DFT results

We ran PBEsol on CuPd2 (P6_3/mmc) and found that its cell volume V is 81.68 Å³, its number of atoms in the cell is 6 and its volume per atom is 13.61 Å³.